Computed values

crystal & space group & functional & remark & result \\
\hline
RuIr$_{3}$B & P3m1, #156 & r²SCAN & - & volume of the conventional unit cell 62.95 Å³; number of atoms in the cell 5 \\
zinc-blende InAs & F-43m & PET-MAD-S 1.6 (machine-learned potential) & - & volume of the conventional unit cell (Z = 4) 227.3 Å³ \\
YCoRu & Imma, #74 & r²SCAN & - & volume of the conventional unit cell 201.1 Å³; number of atoms in the cell 12 \\
MgRuO$_{4}$ & Pnc2, #30 & HSE & doubtful: it relaxed to a cell whose proportions differ from the given one's by over 8% & volume of the conventional unit cell (Z = 2) 127.7 Å³; volume per atom 10.64 Å³ \\
NaPt$_{2}$S$_{3}$ & R$\bar{3}$m, #166 & r2SCAN+rVV10 & - & volume of the conventional unit cell (hexagonal axes) 722.9 Å³; number of atoms in the cell 36 \\
Heusler YCu$_{2}$In & Fm$\bar{3}$m, #225 & rSCAN & - & volume of the conventional unit cell (16 atoms) 286.7 Å³ \\
C$_{4}$H$_{8}$N$_{2}$O$_{6}$U & C2/c, #15 & r2SCAN+rVV10 & - & volume of the conventional unit cell 814.0 Å³; number of atoms in the cell 84 \\
Ti4VCN4 & Immm & r²SCAN & - & volume of the conventional unit cell 189.0 Å³; number of formula units Z 2 \\
Ga2AlAsTe3 & P2221 & r²SCAN & - & volume of the conventional unit cell (14 atoms) 405.4 Å³ \\
Y$_{4}$SnBi$_{3}$ & Pm$\bar{3}$m, #221 & r2SCAN+rVV10 & - & volume of the conventional unit cell 246.5 Å³; number of atoms in the cell 8 \\
ScZrTe & P4/nmm & r²SCAN & - & volume of the conventional unit cell (Z = 2) 136.7 Å³; volume per atom 22.78 Å³ \\
PtCu$_{3}$ & Pmmm, #47 & LDA & - & volume of the conventional unit cell 47.76 Å³; number of formula units Z 1; volume per atom 11.94 Å³ \\